- monoclinic In2PaI4Cl2 [C2/m, No. 12]: r2SCAN+rVV10 magnitude of ms(Pa) with SOC 0.85 Bohr magnetons, total spin moment M_spin with spin–orbit coupling (SOC) 0.94 μB per formula unit
- orthorhombic PuBi2 [Cmcm, No. 63]: r2SCAN+rVV10 magnitude of ms(Pu) with SOC 5.05 Bohr magnetons
- cubic U3Bi4 [I-43d, No. 220]: r2SCAN+rVV10 magnitude of ms(U) with SOC 2.41 Bohr magnetons
- cubic TiFe4Pt [F-43m, No. 216]: r²SCAN magnitude of ms(Ti) with SOC 0.99 Bohr magnetons, magnitude of ms(Fe) with SOC 2.67 Bohr magnetons, magnitude of ms(Pt) with SOC 0.36 Bohr magnetons, total spin moment M_spin with spin–orbit coupling (SOC) 9.40 μB per formula unit
- rhombohedral Sr3Ir7Zn2 [R-3m, No. 166]: r²SCAN magnitude of ms(Ir) with SOC 0.00 Bohr magnetons, total spin moment M_spin with spin–orbit coupling (SOC) 0.00 μB per formula unit
- Sr4CmTi5O15 [C2/m]: r2SCAN+U Cm spin moment magnitude (with SOC) 6.49 Bohr magnetons, total spin moment M_spin with spin–orbit coupling (SOC) 5.87 μB per formula unit
- Cd2FeI6 [C2/m]: r2SCAN+U+rVV10 magnitude of ms(Fe) with SOC 3.66 Bohr magnetons
- rhombohedral NiAuTe2 [R-3m, No. 166]: r2SCAN+rVV10 magnitude of ms(Ni) with SOC 0.72 Bohr magnetons